First-principles data

amorphous silicon-antimony-sulfur (14 at.% Si, 56 at.% Sb and 30 at.% S) was studied in r2SCAN with HSE06's shift (remark: a learned potential made the glass), where its RI at 1550 nm equals 4.191.
Within r2SCAN with HSE06's shift, amorphous germanium-tellurium (47 at.% Ge and 53 at.% Te) (remark: a learned potential made the glass) is found to have a RI at 1550 nm of 4.658.